Formula; Symmetry; Functional; Result
SiTe (silicon monotelluride); Cmc21; r2SCAN; "refractive index for light polarized along the a axis 3.458; refractive index for light polarized along the b axis 2.995; refractive index for polarisation parallel to the c-axis 3.333"
Ag3PSe4; I-42m; r2SCAN; "refractive index for light polarized perpendicular to the c axis 2.981; refractive index for polarisation parallel to the c-axis 2.985"
Au2Se3O10; Cmc21; r2SCAN; "refractive index for light polarized along the a axis 2.056; refractive index for light polarized along the b axis 2.331; refractive index for polarisation parallel to the c-axis 1.843"
Mg2Sn2AsP3; C2; r2SCAN and r2SCAN+rVV10; "refractive index for polarisation parallel to the c-axis 2.870; refractive index for light polarized along the b axis 2.874; refractive index with the optical electric field at polar angle 64° from the z-axis and azimuthal angle 0° from the x-axis 2.976"